crystal & space group & method & energy of formation [eV/atom] \\
\hline
tetragonal VWGe$_2$Si$_2$ & P4mm, No. 99 & MS-PBEl & -0.22 \\